{"compound": "monoclinic H4CoO2Cl2", "space_group": "C2/m", "method": "GGA-PBEsol", "remark": "other calculations of this phase find no net moment", "net moment per formula unit [μB]": 3.00}
{"compound": "orthorhombic ZnMg2As2", "space_group": "Fdd2", "method": "r2SCAN+rVV10", "total spin moment [μB per formula unit]": 0.00}
{"compound": "orthorhombic magnesium orthostannate (Mg2SnO4)", "space_group": "Imma", "method": "r2SCAN+rVV10", "magnetic moment [μB per formula unit]": 0.00}
{"compound": "tetragonal CuBaH", "space_group": "P4/nmm", "method": "r2SCAN+rVV10", "magnetic moment [μB/formula unit]": 0.00}
{"compound": "Ni3Co", "space_group": "P63/mmc", "method": "PBEsol+SOC", "total spin moment per formula unit [μB]": 3.59}
{"compound": "Zn2GeSe4", "space_group": "I-42m", "method": "optB86b-vdW", "total magnetic moment per formula unit [μB]": 0.00}
{"compound": "monoclinic BeSiB2S6", "space_group": "C2", "method": "r2SCAN+rVV10", "magnetic moment per formula unit [μB]": 0.00}
{"compound": "orthorhombic Rh8Eu2SrB6", "space_group": "Fmmm", "method": "PBE+U", "remark": "another spin order may be lower", "net magnetic moment [μB per formula unit]": 13.92}
{"compound": "orthorhombic LaSi2P6", "space_group": "Cmc21", "method": "r2SCAN+rVV10", "net moment [μB/formula unit]": 0.00}
{"compound": "Ca3CuVO6", "space_group": "C2/c", "method": "PBE+U", "remark": "another spin order may be lower", "total magnetic moment [μB/formula unit]": 2.00}
{"compound": "orthorhombic Tl2Fe3B2", "space_group": "Cmmm", "method": "r²SCAN", "remark": "another spin order may be lower", "total spin moment per formula unit [μB]": 5.85}
{"compound": "Ba2LaIn4B4N4", "space_group": "R3m", "method": "r²SCAN", "remark": "the magnetic order is undecided", "net magnetic moment [μB per formula unit]": 0.89}
{"compound": "rhombohedral Ru2CaBaO8", "space_group": "R-3", "method": "r²SCAN", "magnetic moment per formula unit [μB]": 0.00}
{"compound": "orthorhombic Ga5Rh3Ho2", "space_group": "Ibam", "method": "r²SCAN", "remark": "4f moments left out", "magnetic moment [μB per formula unit]": 0.00}
{"compound": "Cd2TeSe", "space_group": "P-4m2", "method": "r2SCAN+rVV10", "M_tot per f.u. [Bohr magnetons]": 0.00}
{"compound": "tetragonal europium dicarbide (EuC2)", "space_group": "I4/mmm", "method": "HSE", "remark": "other calculations of this phase find no net moment", "total spin moment per formula unit [μB]": 6.90}
{"compound": "tetragonal CoRh4", "space_group": "I4/mmm", "method": "MS-B86bl", "remark": "another spin order may be lower", "magnetic moment per formula unit [μB]": 2.43}
{"compound": "thortveitite-type scandium disilicate", "method": "PBE0", "total magnetic moment per formula unit [μB]": 0.00}
{"compound": "tetragonal HfCdMgO4", "space_group": "P4122", "method": "r2SCAN+rVV10", "net magnetic moment [μB per formula unit]": 0.00}
{"compound": "cubic V4SiTe8", "space_group": "F-43m", "method": "optPBE-vdW", "magnetic moment [μB per formula unit]": 4.24}
{"compound": "Y6Bi2O7", "space_group": "P-4m2", "method": "r2SCAN+rVV10", "magnetic moment [μB/formula unit]": 0.00}
{"compound": "monoclinic KRb2CsS4", "space_group": "C2", "method": "r2SCAN+rVV10", "magnetic moment [μB/formula unit]": 0.00}
{"compound": "trigonal CeCs2F6", "space_group": "P-3m1", "method": "r²SCAN", "total magnetic moment per formula unit [μB]": 0.00}
{"compound": "LiMn4C3", "space_group": "P4/mmm", "method": "r²SCAN", "remark": "the magnetic order is undecided", "magnetic moment [μB/formula unit]": 0.00}
{"compound": "tetragonal Al2Rh4MnTi", "space_group": "P4/mmm", "method": "r2SCAN+rVV10", "total spin moment [μB/formula unit]": 4.82}
{"compound": "rhombohedral PuMg2AgO6", "space_group": "R3", "method": "r²SCAN", "total spin moment [μB/formula unit]": 0.00}
{"compound": "rhombohedral Bi16Te23", "space_group": "R3m", "method": "r2SCAN+rVV10", "total magnetic moment per formula unit [μB]": 0.00}
{"compound": "hexagonal TlHf2N", "space_group": "P63/mmc", "method": "r²SCAN", "net moment per formula unit [μB]": 0.00}
{"compound": "hexagonal NbSeS", "space_group": "P63/mmc", "method": "GGA-PBE", "magnetic moment [μB per formula unit]": 0.00}
{"compound": "orthorhombic TiK2O2F2", "space_group": "Fmm2", "method": "r2SCAN+rVV10", "magnetic moment [μB/formula unit]": 0.00}
{"compound": "tetragonal Cu2NaSbSe4", "space_group": "I-42m", "method": "HSE", "magnetic moment per formula unit [μB]": 0.00}
{"compound": "NiMoO(PO4)2", "space_group": "Pnma", "method": "r2SCAN+U", "net moment [μB/formula unit]": 2.00}